First-principles data

A Mg-for-Al substitution (MgAl) in gallium aluminum oxide (GaAl<sub>7</sub>O<sub>12</sub>) (R-3, No. 148) (18f site at (0.0, 0.5, 0.15), most favorable growth conditions for the defect) was studied in r2SCAN with HSE06 band edges (remark: further charges may be stable), where its defect formation enthalpy with the Fermi energy at midgap equals -0.01 eV.

Within N12, barium tin sulfide (BaSnS<sub>3</sub>) (Pnma, No. 62) is found to have a calculated band-gap energy of 1.0 eV.

Mg3BN3 (P4/mmm) (at 600 K) was studied in r²SCAN, where its a-axis κ<sub>ph</sub> within one 100 nm crystallite equals 7.1 W/m-K, its lattice thermal conductivity along the b axis within a single 100 nm grain equals 7.1 W/m-K and its lattice thermal conductivity along the c axis within a single 100 nm grain equals 4.0 W/m-K.

Within r2SCAN+rVV10, rubidium nickel manganese selenide (Rb<sub>2</sub>NiMnSe<sub>4</sub>) (Fddd, No. 70) is found to have a magnitude of the Ni quadrupole coupling constant of 7.08 MHz, a highest ν<sub>NQR</sub>(Ni) of 3.60 MHz, a principal EFG component V<sub>zz</sub> at the Mn site of -1.07 ×10²¹ V/m², a (V<sub>xx</sub> − V<sub>yy</sub>)/V<sub>zz</sub> at the Mn site of 0.02, a magnitude of the Mn quadrupole coupling constant of 8.57 MHz and a highest ν<sub>NQR</sub>(Mn) of 2.57 MHz.

Within r2SCAN+rVV10 shifted to the HSE06 gap, thallium terbium dysprosium selenide (Tl<sub>3</sub>Tb<sub>2</sub>DySe<sub>6</sub>) (C2/m, No. 12) (remark: 4f levels left out) is found to have a calculated energy difference ΔE (absorption onset minus band gap) of 1.12 eV, a direct absorption edge (α = 10 μm⁻¹) of 3.43 eV, a direct absorption coefficient at 589 nm of 0.00 per μm and an ideal solar cell efficiency η (thickness L = 0.5 μm, direct absorption) of 3.9 %.

hexagonal InGaO<sub>3</sub> (shear strain of +3.38% between the [11-20] and [0001] directions) was studied in HSE06 (remark: doubtful: the result may have an error that comes from the set-up or the analysis), where its calculated band-gap energy equals 3.2 eV. As measured, unstrained InGaO3 (β-Ga2O3 type, C2/m) has a band gap of 3.3 eV (approximate).

the Fe-Co-Ir-Cu compound Fe<sub>3</sub>Co<sub>2</sub>Ir<sub>2</sub>Cu (P4/mmm, No. 123) (superlattice period 2 + 2) was studied in r²SCAN, where its total magnetic moment per atom equals 1.7 μB/atom.

Al<sub>2</sub>O<sub>3</sub>–ZrO<sub>2</sub>–Ta<sub>2</sub>O<sub>5</sub> glass (40.3 mol% Al<sub>2</sub>O<sub>3</sub>, 56.1 mol% ZrO<sub>2</sub>, 3.6 mol% Ta<sub>2</sub>O<sub>5</sub>) was studied in r2SCAN+rVV10 (remark: a learned potential made the glass; this method failed its lab check; its conductivities tend to be low), where its vibrational thermal conductivity at 100 K in the Allen–Feldman model equals 0.462 W/m-K, its vibrational thermal conductivity at 150 K in the Allen–Feldman model equals 0.694 W/m-K, its vibrational thermal conductivity at 200 K in the Allen–Feldman model equals 0.872 W/m-K, its vibrational thermal conductivity at 250 K in the Allen–Feldman model equals 1.00 W/m-K, its vibrational thermal conductivity at 400 K in the Allen–Feldman model equals 1.22 W/m-K and its vibrational thermal conductivity at 500 K in the Allen–Feldman model equals 1.29 W/m-K.

Within HSE06+SOC, p-type conduction in columbite-type MgV<sub>2</sub>O<sub>6</sub> is found to have an absolute Seebeck coefficient S(T = 300 K) at doping level N = 1e+18 cm⁻³ of 640 uV/K, an absolute Seebeck coefficient S(T = 300 K) at doping level N = 1e+19 cm⁻³ of 442 uV/K, an absolute Seebeck coefficient S(T = 300 K) at doping level N = 1e+20 cm⁻³ of 247 uV/K and an absolute Seebeck coefficient S(T = 300 K) at doping level N = 1e+21 cm⁻³ of 96 uV/K.

CoRhAsO<sub>6</sub> (P-31c, No. 163) (T = 600 K) was studied in r2SCAN+U, where its cubic anharmonicity of the forces at classical thermal amplitudes as a percentage of the harmonic term equals 17, its percent of heat-carrying phonon scattering due to four-phonon processes equals 8 and its coherence contribution to lattice thermal conductivity in percent equals 6.

Within HSE03, the Ti-Ir-Cu compound Ti<sub>4</sub>IrCu (P4/mmm, No. 123) is found to have a calculated band-gap energy of 0.0 eV.

V3RuIr2 (P4/mmm) was studied in r²SCAN, where its total magnetic moment per atom equals 0.0 μB/atom.

Within r²SCAN, the (11-1) surface of Fe-Ga compound Fe<sub>3</sub>Ga<sub>4</sub> (C2/m, No. 12) (top layer half a plane of Fe, then FeGa) is found to have a mean tensile surface stress (τ<sub>11</sub> + τ<sub>22</sub>)/2 of 0.8 N/m.

magnesium mercury zinc sulfide (Mg<sub>3</sub>HgZnS<sub>5</sub>) (R3m, No. 160) was studied in HSE06, where its a equals 4.007 Å, its c-axis lattice parameter equals 49.06 Å, its ρ equals 3.646 g/cc and its ⟨d<sub>NN</sub>⟩ equals 2.431 Å.

ScZr2Ni (Cmcm) was studied in r²SCAN, where its ρ equals 5.97 g/cc, its energy relative to the most stable decomposition products equals 53 meV/atom, its cohesive energy E<sub>c</sub> equals 5.22 eV/atom and its D(E<sub>F</sub>) equals 0.93 per eV per atom.

Within r2SCAN+rVV10 with HSE06 band edges, strontium manganite (110) grown on lanthanum gallate (001) is found to have an E<sub>v</sub>(SrMnO<sub>3</sub>) - E<sub>v</sub>(LaGaO<sub>3</sub>) of 0.21 eV and an E<sub>c</sub>(SrMnO<sub>3</sub>) - E<sub>c</sub>(LaGaO<sub>3</sub>) of -3.34 eV.

the Ti-Mo-Al compound Ti<sub>3</sub>MoAl<sub>2</sub> (P-3m1, No. 164) (under uniaxial strain of +1.5% in the [0001] direction, other dimensions fixed) was studied in LDA (remark: doubtful: the average over energy may be far from the value at the Fermi level itself, and can even change the other way), where its D(E) averaged from about 0.2 eV below to about 0.2 eV above E<sub>F</sub> equals 0.494 states/eV per atom.

Within r2SCAN+rVV10, a NbS<sub>2</sub>Cl<sub>2</sub>(001) slab (C2/m, No. 12) (top layer S, then 2 Cl, S and 2 Nb) is found to have an E<sub>cleav</sub> of 16.4 meV/Å^2 and a mean tensile surface stress (τ<sub>11</sub> + τ<sub>22</sub>)/2 of 0.0 N/m.

Within G0W0+BSE, magnesium potassium zinc fluoride (MgK<sub>2</sub>ZnF<sub>6</sub>) (Fm-3m, No. 225) is found to have an E<sub>b</sub> (lowest direct exciton) of 2.550 eV and a RI at 589 nm (incl. excitons) of 1.416.

Within r²SCAN, glassy Co<sub>51</sub>B<sub>32</sub>Fe<sub>17</sub> (remark: a learned potential made the glass) is found to have a harmonic heat capacity at 500 K of 0.537 J g⁻¹ K⁻¹ and a harmonic heat capacity at 600 K of 0.550 J g⁻¹ K⁻¹.

Within r2SCAN+SOC, aluminum selenide (Al<sub>2</sub>Se<sub>3</sub>) (Imm2, No. 44) is found to have an energy separation of the spin-split valence bands of 0.00 meV and a conduction-electron spin splitting of 0.00 meV.

Within HSE06+D3, chromium molybdenum fluoride (CrMoF<sub>7</sub>) (C2, No. 5) is found to have a total magnetic moment per atom of 0.0 μB/atom.

Mg5Cd5Y2 (Pmmm) (1 + 1 superlattice) was studied in HSE06 (remark: doubtful: it includes the strain energy of another functional's geometry), where its E<sub>form</sub> equals -0.2 eV/atom.

Within PBEsol, the Ir-Ni-Cu compound Ir<sub>3</sub>NiCu<sub>2</sub> (P4mm, No. 99) is found to have an E<sub>form</sub> of 0.1 eV/atom.